DFT results

According to rVV10, C10H6Cl2N2S2 (P-1) has a conventional cell volume (44 atoms) of 540.4 Å³. At the r2SCAN level, YLuTi<sub>2</sub>O<sub>6</sub> (P-3m1) shows a conventional cell volume of 125.4 Å³ and a number of formula units Z of 1. At the WC level, Cs2Ga2P2O (C2/m) shows a conventional cell volume (Z = 2) of 340.6 Å³. According to r2SCAN, rock-salt RbBr (Fm-3m) has a conventional cell volume of 332.2 Å³ and a number of atoms in the cell of 8. At the vdW-DF2 level, ZrRuI<sub>6</sub> (P31m) shows a conventional cell volume (8 atoms) of 304.5 Å³ and a volume per atom of 38.06 Å³. At the r²SCAN+rVV10 level, cesium arsenide (Cs<sub>3</sub>As) (Im-3) shows a conventional cell volume of 2284 Å³ and a number of formula units Z of 8. According to PBEsol, Ca<sub>3</sub>GaO (Pm-3m) has a conventional cell volume (5 atoms) of 106.4 Å³ and a volume per atom of 21.27 Å³. According to HSE06, SnAgSb (P4/nmm) has a conventional cell volume (6 atoms) of 152.1 Å³ and a volume per atom of 25.35 Å³. At the OFR2 level, Pb<sub>4</sub>Ga<sub>4</sub>GeS<sub>12</sub> (P-42<sub>1</sub>c) shows a conventional cell volume of 982.8 Å³, a number of atoms in the cell of 42 and a volume per atom of 23.40 Å³. According to PBE, Au<sub>2</sub>CuInSn (P3m1) has a conventional cell volume (5 atoms) of 103.5 Å³. At the MACE-MPA-0 (machine-learned potential) level, Nb<sub>4</sub>CrMoB<sub>4</sub> (P4/m) shows a conventional cell volume of 119.1 Å³, a number of formula units Z of 1 and a volume per atom of 11.91 Å³. At the PET-OMat-S (machine-learned potential) level, ScAlBr<sub>5</sub>Cl (P1) shows a conventional cell volume (8 atoms) of 219.1 Å³. According to PBEsol, Ti<sub>3</sub>Rh<sub>6</sub>SnGe<sub>2</sub> (Immm) has a conventional cell volume of 344.0 Å³ and a number of formula units Z of 2. According to r2SCAN, VPt<sub>5</sub> (P4/mmm) has a conventional cell volume of 89.23 Å³ and a number of formula units Z of 1. According to PET-MAD-S 1.6 (machine-learned potential), ZrTi5N6 (C2/m) has a conventional cell volume of 240.7 Å³ and a number of atoms in the cell of 24. According to r2SCAN, Ag<sub>3</sub>SCl<sub>2</sub> (Immm) has a conventional cell volume of 242.4 Å³ and a number of formula units Z of 2. According to SevenNet-l3i5 (machine-learned potential), LaCuO<sub>2</sub> (P6<sub>3</sub>/mmc) has a conventional cell volume (Z = 2) of 146.7 Å³. At the PBEsol level, HfPd9Ga2 (P4/mmm) shows a conventional cell volume (12 atoms) of 177.1 Å³. According to PBEsol, PdTlPb (F-43m) has a conventional cell volume of 289.9 Å³, a number of formula units Z of 4 and a volume per atom of 24.16 Å³. At the r²SCAN+rVV10 level, KPaSb<sub>2</sub> (R-3m) shows a conventional cell volume (hexagonal axes, Z = 3) of 425.5 Å³. According to r2SCAN, Lu<sub>3</sub>Mg<sub>2</sub>CrS<sub>8</sub> (R-3m) has a conventional cell volume (hexagonal axes, Z = 3) of 936.2 Å³ and a volume per atom of 22.29 Å³. According to AM05, vacancy-ordered double perovskite cesium hexabromostannate (Fm-3m) has a conventional cell volume (Z = 4) of 1275 Å³. At the r²SCAN+U+rVV10 level, Fe<sub>2</sub>(OH)<sub>2</sub>F<sub>4</sub>·3H<sub>2</sub>O (C2) shows a conventional cell volume of 340.9 Å³ and a number of formula units Z of 2. At the PBEsol level, Sc<sub>6</sub>PtSeS (P-6) shows a conventional cell volume of 170.5 Å³ and a number of formula units Z of 1. At the PBE+D3(BJ) level, PtNiO<sub>4</sub> (C2/m) shows a conventional cell volume of 134.6 Å³ and a number of formula units Z of 2. At the r²SCAN+rVV10 level, monoclinic silicon arsenide (C2/m) shows a conventional cell volume of 548.6 Å³ and a number of atoms in the cell of 24. According to PBEsol, Mn<sub>3</sub>Ni<sub>5</sub> (Cmmm) has a conventional cell volume (16 atoms) of 180.7 Å³ and a volume per atom of 11.29 Å³. At the PBE level, β-Mn2V2O7 (C2/m) shows a conventional cell volume of 277.2 Å³, a number of atoms in the cell of 22 and a volume per atom of 12.60 Å³. At the HSE06 level, Hg<sub>2</sub>C (Fm-3m) shows a conventional cell volume (Z = 4) of 214.0 Å³. According to r²SCAN+rVV10, Ta<sub>2</sub>Te (P4/nmm) has a conventional cell volume (Z = 2) of 129.2 Å³. At the PBE level, TbCrSe<sub>3</sub> (Pnma) shows a conventional cell volume of 430.4 Å³ and a number of formula units Z of 4. At the r²SCAN+U level, CuSi<sub>2</sub>O<sub>5</sub> (Pmma) shows a conventional cell volume (16 atoms) of 195.0 Å³.